formula, symmetry, theory, result
SrZrPd6, P4/mmm, DFT (r2SCAN), imaginary dielectric function ε_2 (interband only) at 0.5 eV 38; imaginary dielectric function ε_2 (interband only) at 0.75 eV 15; imaginary dielectric function ε_2 (interband only) at 1 eV 6.4; imaginary dielectric function ε_2 (interband only) at 1.25 eV 5.7; imaginary dielectric function ε_2 (interband only) at 1.5 eV 16; imaginary dielectric function ε_2 (interband only) at 2 eV 28
HfOsSi, P6̄2m, DFT (r2SCAN), imaginary dielectric function ε_2 (interband only) at 0.5 eV 19; imaginary dielectric function ε_2 (interband only) at 0.75 eV 25; imaginary dielectric function ε_2 (interband only) at 1 eV 29; imaginary dielectric function ε_2 (interband only) at 1.25 eV 21; imaginary dielectric function ε_2 (interband only) at 1.5 eV 16; imaginary dielectric function ε_2 (interband only) at 2 eV 11
CaAu4Cd2, I4/mmm, DFT (r2SCAN), imaginary dielectric function ε_2 (interband only) at 3 eV 6.1; imaginary dielectric function ε_2 (interband only) at 5 eV 4.4
Nb₃Mo₁₃, Pm3̄m, DFT (r2SCAN), imaginary dielectric function ε_2 (interband only) at 3 eV 22; imaginary dielectric function ε_2 (interband only) at 5 eV 21
Ti₂Ni₃Al, P4/mmm, DFT (r2SCAN), imaginary dielectric function ε_2 (interband only) at 0.5 eV 87; imaginary dielectric function ε_2 (interband only) at 0.75 eV 40; imaginary dielectric function ε_2 (interband only) at 1 eV 25; imaginary dielectric function ε_2 (interband only) at 1.25 eV 14; imaginary dielectric function ε_2 (interband only) at 1.5 eV 10; imaginary dielectric function ε_2 (interband only) at 2 eV 9.5
V5WRu4, P4/mmm, DFT (r2SCAN), imaginary dielectric function ε_2 (interband only) at 0.5 eV 75; imaginary dielectric function ε_2 (interband only) at 0.75 eV 43; imaginary dielectric function ε_2 (interband only) at 1 eV 41; imaginary dielectric function ε_2 (interband only) at 1.25 eV 42; imaginary dielectric function ε_2 (interband only) at 1.5 eV 36; imaginary dielectric function ε_2 (interband only) at 2 eV 34
Er₄PdGa₁₂, Im3̄m, DFT (r2SCAN), imaginary dielectric function ε_2 (interband only) at 0.5 eV 121; imaginary dielectric function ε_2 (interband only) at 0.75 eV 75; imaginary dielectric function ε_2 (interband only) at 1 eV 58; imaginary dielectric function ε_2 (interband only) at 1.25 eV 47; imaginary dielectric function ε_2 (interband only) at 1.5 eV 38; imaginary dielectric function ε_2 (interband only) at 2 eV 27
TaWSi₄, C2/m, DFT (r2SCAN), imaginary dielectric function ε_2 (interband only) at 3 eV 18; imaginary dielectric function ε_2 (interband only) at 5 eV 23
SrRh₂Cu, R3m, DFT (r2SCAN), imaginary dielectric function ε_2 (interband only) at 0.5 eV 40; imaginary dielectric function ε_2 (interband only) at 0.75 eV 27; imaginary dielectric function ε_2 (interband only) at 1 eV 23; imaginary dielectric function ε_2 (interband only) at 1.25 eV 22; imaginary dielectric function ε_2 (interband only) at 1.5 eV 19; imaginary dielectric function ε_2 (interband only) at 2 eV 22
LaNi₂GeP, I4mm, DFT (r2SCAN), imaginary dielectric function ε_2 (interband only) at 3 eV 9.4; imaginary dielectric function ε_2 (interband only) at 5 eV 9.7
HfAuZn, P6₃/mmc, DFT (r2SCAN), imaginary dielectric function ε_2 (interband only) at 0.5 eV 34; imaginary dielectric function ε_2 (interband only) at 0.75 eV 25; imaginary dielectric function ε_2 (interband only) at 1 eV 21; imaginary dielectric function ε_2 (interband only) at 1.25 eV 19; imaginary dielectric function ε_2 (interband only) at 1.5 eV 18; imaginary dielectric function ε_2 (interband only) at 2 eV 21
La₂IrCuGe₄, Amm2, DFT (r2SCAN), imaginary dielectric function ε_2 (interband only) at 3 eV 13; imaginary dielectric function ε_2 (interband only) at 5 eV 9.5